DFT results

orthorhombic Rh3Zn2Ge in Cmmm
functional: DFT (r2SCAN)
reflectivity (450 nm): 51 %
reflectivity (550 nm): 50 %
reflectivity (633 nm): 49 %
reflectivity (650 nm): 49 %